First-principles data

Compound  Space group  Theory  Remark  Magnetic moment [μB/formula unit]
Fe5CoGa2  P-4m2  r²SCAN  -  14.13
tetragonal Zr₂FeH₅  P4/ncc  r²SCAN  -  0.00
hexagonal CoAl₂Cu  P6̄m2  PBEsol  -  0.00
Rb2PdH6  Fm-3m  r²SCAN  -  0.00
monoclinic SnV₁₁S₁₆  P2/m  r²SCAN  -  0.00
tetragonal Mn₁₃Si₁₁N₂₄  P4̄  r²SCAN  -  3.00
rhombohedral Ge₄Te₃S  R3m  r2SCAN+rVV10  -  0.00
orthorhombic FeInUSe₃  Cmcm  r2SCAN+rVV10  -  1.00
hexagonal CaAuSb  P6₃mc  r2SCAN+rVV10  -  0.00
trigonal ZrSeS  P3m1  r²SCAN  -  0.00
rhombohedral perovskite BiAlO₃  -  PBEsol  -  0.00
cubic Ba₂FeNbO₆  Fm3̄m  HSEsol  other calculations of this phase find no net moment  5.0
hexagonal LaMgZn  P6̄2m  PBEsol  -  0.00
Yb2PtGe6  Amm2  r²SCAN  -  0.00
triclinic KAg₂NiCl₈  P1̄  r2SCAN+U+rVV10  -  0.00
TiIn3N4  Pm-3m  PBEsol  another spin order may be lower  0.89
rhombohedral Mg₈Hg₇RhTe₁₆  R3m  r2SCAN+rVV10  -  0.00
CsNa5Hg3  Cmcm  r²SCAN  -  0.00
trigonal VMn₃In₂C₂  P3m1  LDA  another spin order may be lower  6.37
Cu3WO5  Pc  r2SCAN+U  -  0.00
Nb4O5  I-4m2  r²SCAN  -  0.00
tetragonal BaFe₂As₂  I4/mmm  r²SCAN  -  0.00
tetragonal Ca₂ZnN₂  I4/mmm  r2SCAN+rVV10  -  0.00
monoclinic Cu₂MgSiTe₃S  Cm  r2SCAN+rVV10  -  0.00